Computed values

tetragonal AlZn₂CuTe₄ (I4̄2m, No. 121) by a model fitted to full electron-phonon transport (PBEsol, on bands fitted to HSE06's) => n-type PF_max (averaged over directions, model fitted to full electron-phonon matrix elements) 10 μW/(cm K²)